Calculated properties

Calculations on GaPt12Hf3 in P4/mmm with r2SCAN meta-GGA yield a cell volume of 252.8 Å³, a number of atoms in the cell of 16 and a volume per atom of 15.80 Å³.